{"formula": "tetragonal HfRh₂Zn", "sg": "P4/mmm, tetragonal", "xc": "r²SCAN+SOC", "volume of the unit cell [Å³]": 59.99, "number of formula units Z": 1}
{"formula": "Au5Ni4", "sg": "I4/mmm", "xc": "DFT (PBEsol)", "volume of the unit cell [Å³]": 253.9, "number of formula units Z": 2}